Y2AlSb (space group Amm2, orthorhombic) | r²SCAN+rVV10 | avg. Bader charge (Y) 1.46 e | avg. Bader charge (Al) -0.86 e | avg. Bader charge (Sb) -2.07 e
Sr2Zn4Sn3Bi (space group P-4m2) | r2SCAN | avg. Bader charge (Sr) 1.42 e | avg. Bader charge (Zn) -0.10 e | avg. Bader charge (Sn) -0.66 e | avg. Bader charge (Bi) -0.49 e